{"compound": "CoSi", "space_group": "R-3m", "method": "PBEsol", "unit cell volume (hexagonal axes, Z = 3) [Å³]": 62.64}